Cr1 In1 O4 (Cmcm), double counting: following, bands: r2scan, kelvin: 600 by r2SCAN+DMFT at 600 K => relative spectral weight of the magnetic ions at the poorer edge of that gap 0.00 %